Calculated properties

Formula	Symmetry	System	Theory	Remark	Result
HgCu4S5	I-4	-	r²SCAN	-	calculated band gap 0.0 eV
Pd₆Cu₅As	Immm	-	r²SCAN	-	electrons per atom (filled shells, Pd 4d) 9.4; band centre from the Fermi level (filled shells, Pd 4d) -3.09 eV; electrons per atom (filled shells, Cu 3d) 9.8; band centre from the Fermi level (filled shells, Cu 3d) -2.24 eV; electrons per atom (filled shells, As 4s) 1.6; band centre from the Fermi level (filled shells, As 4s) -12.20 eV
beta-Ga2O3	C2/m	S on O's site next to Zr on Ga's site	r²SCAN	S_O–Zr_Ga(+5) may not be converged; the host may rearrange around S_O–Zr_Ga(+5)	metastable transition level above valence band (+5/+4) 0.39 eV
CsNaCuAs	P2₁/m	-	r2SCAN+rVV10	-	electrons per atom (filled shells, As 4p) 4.6; band centre from the valence band top (filled shells, As 4p) -1.83 eV
ZnAl₂Se₄ (zinc aluminum selenide)	I4̄2m	-	HSE06	doubtful: it includes the strain energy of another functional's geometry	formation energy -1.0 eV per atom
TaW3	Fm-3m	-	G0W0 from r2SCAN	-	lifetime of electrons at 2 eV by G0W0 20.9 fs; inelastic mean free path of electrons at 2 eV by G0W0 16.8 nm; inelastic mean free path of electrons at 5 eV by G0W0 1.3 nm; lifetime of holes at 2 eV by G0W0 10.1 fs; inelastic mean free path of holes at 2 eV by G0W0 4.4 nm
Sr₉Cd₄Bi₉	Pbam	-	HSE06	-	density of states within about 0.4 eV of the Fermi level 0.240 states/eV per atom
IrPSe	P2₁/c	-	HSE06	-	calculated band gap 1.8 eV
rock-salt rubidium chloride	Fm3̄m	free carriers (electrons)	HSE06 with spin–orbit coupling	-	highest power factor over relaxation time (300 K) 2.7 ×10¹⁰ W/(m K² s); highest power factor over relaxation time (600 K) 7.6 ×10¹⁰ W/(m K² s); highest power factor over relaxation time (900 K) 14 ×10¹⁰ W/(m K² s)
Ba4Ir3O10	Cmce	-	r²SCAN	-	magnetic moment 0.1 μB per atom
Hf₀.₂₃₃Zr₀.₇₆₇S₃	P2₁/m	chemically disordered alloy	HSE06	-	calculated band gap with spin-orbit coupling 1.97 eV; calculated least direct gap 2.05 eV; calculated gap bowing 0.05 eV
Ca₃Ti₂O₇ (100)/SmSI (0001)	-	-	r2SCAN+rVV10 with HSE06 band edges	4f levels left out	valence offset (film less substrate) 1.16 eV; conduction offset (film less substrate) 2.02 eV